Simulation summary

InAl2P3 [Imm2] / PBEsol+D3(BJ) / volume per atom 21.6 Å³/atom
zinc-blende BeS [F-43m] / GW (G₀W₀@PBE) / calculated band gap 4.56 eV; vs experiment: band gap 5.5 eV